Compound & Space group & Method & Volumetric mass density [g/cm^3] & Energy above the convex hull of competing phases [meV atom⁻¹] & Crystal binding energy relative to isolated atoms [eV per atom] \\
\hline
VO(PO4) & P4/nmm & r²SCAN & 3.26 & 18 & 5.60 \\